1. As3 Co2 Mn3 Rh1(131) surface (space group Amm2): the study of adsorption in BEEF-vdW (on RPBE's structures) σ_BEEF-vdW(ΔE_ads(O)) 0.28 eV, σ_BEEF-vdW(ΔE_ads(N)) 0.30 eV, σ_BEEF-vdW(ΔE_ads(N) − ΔE_ads(O)) 0.19 eV